{"formula": "KNdTe2", "sg": "R-3m", "xc": "HSE", "cell volume V (hexagonal axes, 12 atoms) [Å³]": 454.1}
{"formula": "SnInAu6", "sg": "No. 225", "xc": "GAM", "cell volume (32 atoms) [Å³]": 639.0, "volume per atom [Å³]": 19.97}
{"formula": "ZnSnSeTe", "sg": "No. 186", "xc": "rev-vdW-DF2", "volume of the unit cell [Å³]": 241.9, "number of atoms in the cell": 8}
{"formula": "BiAgLi2", "sg": "No. 216", "xc": "r²SCAN", "unit-cell volume [Å³]": 313.3, "number of formula units Z": 4}
{"formula": "Al2AsP", "sg": "No. 115", "xc": "vdW-DF-cx", "volume of the unit cell [Å³]": 88.59, "number of formula units Z": 1}
{"formula": "ScHfTcPt", "sg": "F-43m", "xc": "r²SCAN", "unit cell volume (Z = 4) [Å³]": 275.4, "volume per atom [Å³]": 17.21}
{"formula": "ordered Ta0.5Nb0.5W", "sg": "No. 225", "xc": "vdW-DF2", "unit-cell volume (16 atoms) [Å³]": 288.5}
{"formula": "AuIn3As2Te2", "sg": "P-4m2", "xc": "PET-OMat-S (machine-learned potential)", "volume of the unit cell [Å³]": 256.3, "number of atoms in the cell": 8}
{"formula": "Li5La", "sg": "No. 216", "xc": "SevenNet-0 (machine-learned potential)", "cell volume V (24 atoms) [Å³]": 583.3}
{"formula": "ZrHfCl8", "sg": "No. 3", "xc": "PBE+D3(BJ)", "volume of the conventional unit cell [Å³]": 277.4, "number of formula units Z": 1, "volume per atom [Å³]": 27.74}
{"formula": "Sr2GeO4", "sg": "Ama2", "xc": "r²SCAN", "volume of the conventional unit cell [Å³]": 434.3, "number of atoms in the cell": 28, "volume per atom [Å³]": 15.51}
{"formula": "W2ZrHfN4O4", "sg": "No. 8", "xc": "MACE-MPA-0+D3(BJ) (machine-learned potential)", "cell volume V [Å³]": 342.8, "number of formula units Z": 2}
{"formula": "Ga6NbZr", "sg": "No. 123", "xc": "r²SCAN", "unit cell volume (Z = 1) [Å³]": 131.2}
{"formula": "Y3Sb5O12", "sg": "No. 217", "xc": "r²SCAN", "volume of the unit cell (Z = 4) [Å³]": 1255}
{"formula": "Cu4IBr3", "sg": "P-43m", "xc": "PET-MAD-S 1.6 (machine-learned potential)", "volume of the unit cell [Å³]": 189.7, "number of atoms in the cell": 8}
{"formula": "AlRh2Si2", "sg": "No. 164", "xc": "OFR2", "cell volume V (5 atoms) [Å³]": 71.70}